Simulation summary

Task: estimate the r2SCAN+rVV10 result for MnZr$_{3}$N$_{5}$ (space group P2$_{1}$/c, monoclinic).
Answer: density 5.73 g cm⁻³, energy relative to the most stable decomposition products 34 meV/atom and atomization energy per atom 6.62 eV per atom

Task: estimate the r2SCAN meta-GGA result for amorphous Ni85Ta9P6 (remark: a learned potential made the glass).
Answer: density 10.016 g cm⁻³ and energy of formation -0.088 eV per atom

Q: What does r2SCAN+U give for SrMnO$_{2}$I (space group Cmcm, orthorhombic)?
A: The density is 4.64 g cm⁻³ and the energy relative to the most stable decomposition products is -38 meV/atom.

Task: estimate the r2SCAN meta-GGA result for RbEu(NH2)3 (space group C2/c).
Answer: density 3.37 g cm⁻³